Calculated properties

With r2SCAN, we obtain for a dilute Rh dopant in AlB2-type tantalum diboride (remark: it replaces B) a ΔH_sol at saturation of 1.14 eV, a ΔV on adding the solute of 13.9 Å³ per solute atom and a binding energy Eb of the most strongly bound adjacent solute–vacancy pair of -0.20 eV.
With AM05, we obtain for a NiRh2Ta(100) slab [I4/mmm] (thickness t = 3.9 Å) an average DOS within approximately ±0.2 eV of the Fermi level of 0.880 states/eV per atom.
With r2SCAN, we obtain for ekanite (ThCa2Si8O20) an energy above the hull (EAH) of 0.0 meV atom⁻¹, a cohesive energy (E_coh) of 6.59 eV per atom, a ρ of 3.38 g/cc and a SOC-corrected formation energy of -3.222 eV per atom. In experiments on it, the density is 3.36 g/cm³ (ekanite, single crystal, calculated from X-ray cell).
With r2SCAN, we obtain for TiGe [P63/mmc] a length of lattice vector a of 3.604 Å, a cell parameter along the c axis of 6.369 Å, a ρ of 5.586 g/cc and a mean NN distance of 2.620 Å. Measurements on TiGe (orthorhombic, Pmm2) find a density of 5.86 g/cm³.
With r2SCAN, we obtain for Zr2ScYSb2 [I4mm] a plasma energy ħω_p of 3.24 eV, a root-mean-square Fermi velocity of 3.20 ×10⁵ m/s, a ρλ of 17.2 ×10⁻¹⁶ Ω m², a lowest free-carrier plasma energy of 2.59 eV, a ħω_p (max) of 3.52 eV and a ρ0λ along the best axis of 14.7 ×10⁻¹⁶ Ω m².
With r2SCAN+rVV10, we obtain for glassy Ge25Te40Se35 (remark: a learned potential made the glass; this method failed its lab check; its conductivities tend to be low) a thermal conductivity at 600 K from Allen-Feldman theory of 0.127 W/m-K.
With r2SCAN, we obtain for Sc2Rh2In3 [C2/m] a principal EFG component Vzz at the Sc site of -2.84 ×10²¹ V/m², an electric field gradient asymmetry η at the scandium nucleus of 0.46, a Sc quadrupolar coupling constant CQ (absolute value) of 15.1 MHz, a highest-frequency Sc NQR line of 3.17 MHz, a principal EFG component Vzz at the Rh site of 6.42 ×10²¹ V/m² and an electric field gradient asymmetry η at the rhodium nucleus of 0.32.
With the RPA on the bulk modulus (on r2SCAN's orbitals), we obtain for ordered Ta0.25Nb0.75C [R-3m] a RPA bulk modulus of 319 GPa.
With r2SCAN, we obtain for tetragonal yttrium disilicide a ρ of 4.18 g/cc, an E_hull (compound itself excluded from the hull) of 78 meV atom⁻¹, a cohesive energy (E_coh) of 5.05 eV per atom and a density of states at the Fermi energy of 0.42 per eV per atom. As measured, YSi2 (I41/amd) has a density of 4.39 g/cm³ (tetragonal, theoretical density).
Calculations on TiScY2O6 [R-3] with LDA+U yield a net spin moment of 0.10 μ_B/atom.
Calculations on SnInLa14 [P4/mmm] with r2SCAN yield a second-order elastic constant C11 of 59.7 GPa, a second-order elastic constant C12 of 4.0 GPa, a second-order elastic constant C13 of 21.1 GPa, a second-order elastic constant C33 of 52.9 GPa, a second-order elastic constant C44 of 27.0 GPa and a second-order elastic constant C66 of 11.9 GPa.
Calculations on Ca(O2)2 [I41/amd] with r2SCAN+rVV10 yield a ρ of 2.73 g/cc, an E_hull (compound itself excluded from the hull) of 166 meV atom⁻¹, a cohesive energy (E_coh) of 3.89 eV per atom and a density of states at the Fermi energy of 0.20 per eV per atom.
Calculations on V2TaO6 [P1] with r2SCAN+U, with HSE06's ε∞ yield a static εr of 16.5.
Calculations on Ni4DySi [Cmmm] with r2SCAN yield a principal EFG component Vzz at the Si site of 2.77 ×10²¹ V/m² and an electric field gradient asymmetry η at the silicon nucleus of 0.14.
With PBEsol+D3(BJ), we obtain for CuSrP [F-43m] a lowest zone-center optical phonon frequency (negative if imaginary) of 83.48 cm⁻¹.
Calculations on UCrSr2O6 [P21/c] with r2SCAN+U yield an average Bader charge of Sr of 1.62 e, an average Bader charge of Cr of 1.89 e, an average Bader charge of U of 2.72 e and an average Bader charge of O of -1.31 e.
Calculations on rock-salt zinc selenide with HSE06+D3 yield an E_f of -0.58 eV per atom. When ZnSe (F-43m) is measured, the formation enthalpy is -39.9 kcal/mol.
With r2SCAN, we obtain for CrCu2BaS4 [I222] an average Bader charge of Ba of 1.53 e, an average Bader charge of Cu of 0.44 e, an average Bader charge of Cr of 1.38 e and an average Bader charge of S of -0.95 e.
With HSE06+SOC, we obtain for electrons as charge carriers in BaZn2B2O6 [P212121] a 900 K Seebeck coefficient when doped to 1e+18 carriers per cubic centimeter of -541 μV K⁻¹, a 900 K Seebeck coefficient when doped to 1e+19 carriers per cubic centimeter of -344 μV K⁻¹ and a 900 K Seebeck coefficient when doped to 1e+20 carriers per cubic centimeter of -162 μV K⁻¹.
Calculations on GaSiTe3 [C2/m] with r2SCAN+rVV10 yield a ρ of 5.434 g/cc, a mean NN distance of 2.536 Å, a length of lattice vector a of 6.875 Å, a lattice parameter b of 11.92 Å, a cell parameter along the c axis of 7.516 Å and a lattice parameter β (conventional cell) of 107.5 °.
Calculations on Cu2MoBr6 [R-3] (+2.4% biaxial strain in the (0001) plane, other dimensions held) with LDA yield an average DOS within approximately ±0.2 eV of the Fermi level of 0.520 states/eV per atom, a spin polarization ratio near the Fermi energy of 99.76 % and a maximum local spin moment of 2.060 μ_B.
Calculations on AuBaSeF [Cmme] with r2SCAN yield a second-order elastic constant C11 of 74.1 GPa, a second-order elastic constant C12 of 31.7 GPa, a second-order elastic constant C13 of 33.4 GPa, a second-order elastic constant C22 of 71.8 GPa, a second-order elastic constant C23 of 51.9 GPa and a second-order elastic constant C33 of 67.2 GPa.
With r2SCAN, we obtain for Sn3Ir2Ca2 [C2/m] (remark: metallic, and in good metals electrons carry most of the heat) a K/μ of 2.04, a vl of 4.12 km/s, a transverse speed of sound of 2.24 km/s, a Debye-averaged speed of sound of 2.50 km/s, a Debye temperature θD of 264 K and an amorphous limit of the lattice thermal conductivity of 0.60 W/m-K.
With r2SCAN, we obtain for Gd2Pd2Pb [P4/mbm] a nearest-neighbour spacing d(Pd–Pd) of 2.77 Å, a nearest-neighbour Gd–Pd distance of 2.90 Å and a nearest-neighbour Pd–Pb distance of 3.09 Å.
Calculations on TiZrPbRaO6 [P4mm] with r2SCAN shifted to the HSE06 gap yield an energy at which direct absorption first reaches 1 per micrometre of 4.22 eV, a calculated offset of the absorption onset above the band gap of 1.16 eV, an energy at which direct absorption first reaches 10 per micrometre of 4.94 eV, a direct-transition absorption coefficient α(589 nm) of 0.00 per μm and an ideal PCE at 0.5 μm absorber thickness (direct transitions only) of 0.0 %.
With r2SCAN+rVV10 with HSE06 band edges, we obtain for a substitutional Mn impurity at the La site in La4N2Se3 [C2/c] (8f site, fractional coordinates 0.16, 0.42, 0.57) (remark: further charges may be stable) a (+3/+2) level's depth below the conduction band minimum of 2.03 eV, a (+2/+1) level relative to the valence band maximum of 0.41 eV, a (+2/+1) level's depth below the conduction band minimum of 1.97 eV, a (+1/0) level relative to the valence band maximum of 0.89 eV and a donor ionization energy (+1/0) of 1.50 eV.
With r2SCAN, we obtain for ZnPt6Rh2 [C2/m] a resistivity × MFP, worst axis of 12.8 ×10⁻¹⁶ Ω m² and a spin polarization P of the electric current of 14 %.
With r2SCAN, we obtain for Fe2NiH [Immm] a mean atomic volume of 9.2 Å3/atom.
With r2SCAN, we obtain for GaSiO3 [P-31m] (300 K) a cubic force at classical thermal amplitudes (% of harmonic) of 11, a percent of heat-carrying phonon scattering due to four-phonon processes of 2 and a coherence contribution to lattice thermal conductivity in percent of 1.
Calculations on MoV2Ti [P4/mmm] with r2SCAN yield a bare Drude plasma energy of 5.00 eV, a first (lowest) plasmon energy of 10.52 eV, a −ε1/ε2 at 633 nm of 0.03, a total solar absorptance of an opaque surface of 37 %, a VLT (10 nm film) of 18 % and an average interband ε₂ between 800 and 2500 nm of 47.
With r2SCAN+rVV10, we obtain for ScSbSe3 [R3m] a r2SCAN-BTE phonon thermal conductivity at 300 K, maximised over all directions of 3.93 W/m-K.
With MS-B86bl, we obtain for Pt4VMnNb2 [Cmmm] an average DOS within approximately ±0.2 eV of the Fermi level of 0.713 states/eV per atom, a spin polarization ratio near the Fermi energy of -14.03 % and a maximum local spin moment of 3.372 μ_B.